Computed values

[DFT (r2SCAN)] BiB₂O₄F [P3₂, #145]: powder d = 2.54 pm/V, largest d with pump and harmonic polarised alike = 3.94 pm/V, Miller ratio = 0.140 pm/V
[DFT (r2SCAN)] tetragonal AgTmTe₂: powder d = 2.75 pm/V, largest d with pump and harmonic polarised alike = 3.76 pm/V, Miller ratio = 0.004 pm/V
[DFT (r2SCAN)] ABW-type AlCsSiO₄: powder d = 0.19 pm/V, largest d with pump and harmonic polarised alike = 0.30 pm/V, Miller ratio = 0.056 pm/V
[DFT (r2SCAN)] YAs₃O₉ [Cc, #9]: powder d = 1.13 pm/V, largest d with pump and harmonic polarised alike = 1.89 pm/V, Miller ratio = 0.204 pm/V
[DFT (r2SCAN)] CuZn3InS5 [P1]: powder d = 5.34 pm/V, largest d with pump and harmonic polarised alike = 8.58 pm/V, Miller ratio = 0.037 pm/V
[DFT (r2SCAN)] BeSiSb₂ [I4̄2d, #122]: powder d = 42.3 pm/V, largest d with pump and harmonic polarised alike = 57.8 pm/V, Miller ratio = 0.031 pm/V
[DFT (r2SCAN)] Zn₂Ba₂O₂TeSe [P3m1, #156]: powder d = 2.49 pm/V, largest d with pump and harmonic polarised alike = 5.59 pm/V, Miller ratio = 0.032 pm/V
[DFT (r2SCAN)] titanium tin oxide (TiSnO₄) [I4̄m2, #119]: powder d = 7.68 pm/V, largest d with pump and harmonic polarised alike = 10.5 pm/V, Miller ratio = 0.136 pm/V
[DFT (r2SCAN)] gallium titanium tantalum oxide (GaTiTaO₆) [P4₂nm, #102]: powder d = 3.01 pm/V, largest d with pump and harmonic polarised alike = 3.68 pm/V, Miller ratio = 0.034 pm/V
[DFT (r2SCAN)] InGa7N8 [Cm]: powder d = 2.11 pm/V, largest d with pump and harmonic polarised alike = 3.05 pm/V, Miller ratio = 0.020 pm/V
[DFT (r2SCAN)] Ca4Ti4GeSi3O20 [P1]: powder d = 1.66 pm/V, largest d with pump and harmonic polarised alike = 3.44 pm/V, Miller ratio = 0.053 pm/V
[DFT (r2SCAN)] ordered Sr₀.₅Ca₀.₅Se₀.₅S₀.₅ [R3m, #160]: powder d = 0.13 pm/V, largest d with pump and harmonic polarised alike = 0.18 pm/V, Miller ratio = 0.003 pm/V
[DFT (r2SCAN)] Nb₂Si₂O₁₂S [Cc, #9]: powder d = 0.47 pm/V, largest d with pump and harmonic polarised alike = 0.98 pm/V, Miller ratio = 0.046 pm/V
[DFT (r2SCAN)] γ-indium(III) selenide [P6₁, #169]: powder d = 9.14 pm/V, largest d with pump and harmonic polarised alike = 20.7 pm/V, Miller ratio = 0.047 pm/V
[DFT (r2SCAN)] Cu3P11 [Cm]: powder d = 42.0 pm/V, largest d with pump and harmonic polarised alike = 69.9 pm/V, Miller ratio = 0.028 pm/V
[DFT (r2SCAN)] CdCu₂SiS₄ [I4̄2m, #121]: powder d = 3.60 pm/V, largest d with pump and harmonic polarised alike = 4.92 pm/V, Miller ratio = 0.018 pm/V
[DFT (r2SCAN)] AsPO₅ [P2₁2₁2₁, #19]: powder d = 0.24 pm/V, largest d with pump and harmonic polarised alike = 0.32 pm/V, Miller ratio = 0.026 pm/V
[DFT (r2SCAN)] MgTi2O5 [Cmc21]: powder d = 2.01 pm/V, largest d with pump and harmonic polarised alike = 4.73 pm/V, Miller ratio = 0.034 pm/V
[DFT (r2SCAN)] strontium bismuth oxide (SrBiO₃) [R3, #146]: powder d = 12.9 pm/V, largest d with pump and harmonic polarised alike = 18.4 pm/V, Miller ratio = 0.282 pm/V
[DFT (r2SCAN)] BeCN₂ [I4̄2d, #122]: powder d = 0.18 pm/V, largest d with pump and harmonic polarised alike = 0.25 pm/V, Miller ratio = 0.011 pm/V
[DFT (r2SCAN)] zirconium iridium antimonide (ZrIrSb) [F4̄3m, #216]: powder d = 45.0 pm/V, largest d with pump and harmonic polarised alike = 61.5 pm/V, refractive index = 3.832, Miller ratio = 0.018 pm/V
[DFT (r2SCAN)] NbCu₃Te₂S₂ [Cmm2, #35]: powder d = 19.4 pm/V, largest d with pump and harmonic polarised alike = 29.1 pm/V, Miller ratio = 0.066 pm/V
[DFT (r2SCAN)] platinum tin sulfide (PtSnS) [Pca2₁, #29]: powder d = 45.3 pm/V, largest d with pump and harmonic polarised alike = 108 pm/V, Miller ratio = 0.011 pm/V
[DFT (r2SCAN)] ordered MgSiAs₀.₅P₁.₅ [C2, #5]: powder d = 36.9 pm/V, largest d with pump and harmonic polarised alike = 51.7 pm/V, Miller ratio = 0.109 pm/V
[DFT (r2SCAN)] TiSrTeO₆ [P312, #149]: powder d = 2.50 pm/V, largest d with pump and harmonic polarised alike = 3.62 pm/V, Miller ratio = 0.121 pm/V
[DFT (r2SCAN)] orthorhombic barium indate: powder d = 1.56 pm/V, largest d with pump and harmonic polarised alike = 2.61 pm/V, Miller ratio = 0.049 pm/V
[DFT (r2SCAN)] cristobalite-type boron arsenate: powder d = 2.49 pm/V, largest d with pump and harmonic polarised alike = 3.40 pm/V, Miller ratio = 0.390 pm/V
[DFT (r2SCAN)] stannite CuZn2GaSe4 [I-42m]: powder d = 27.0 pm/V, largest d with pump and harmonic polarised alike = 37.0 pm/V, Miller ratio = 0.090 pm/V
[DFT (r2SCAN)] BiTeO₃F [Pca2₁, #29]: powder d = 3.37 pm/V, largest d with pump and harmonic polarised alike = 5.85 pm/V, Miller ratio = 0.072 pm/V
[DFT (r2SCAN)] AuAg₂PS₄ [Fmm2, #42]: powder d = 17.7 pm/V, largest d with pump and harmonic polarised alike = 30.6 pm/V, Miller ratio = 0.087 pm/V
[DFT (r2SCAN)] MgAg₂SiS₄ [I4̄2m, #121]: powder d = 2.20 pm/V, largest d with pump and harmonic polarised alike = 3.01 pm/V, Miller ratio = 0.028 pm/V
[DFT (r2SCAN)] ScYCF₂ [P3m1, #156]: powder d = 12.7 pm/V, largest d with pump and harmonic polarised alike = 18.1 pm/V, Miller ratio = 0.080 pm/V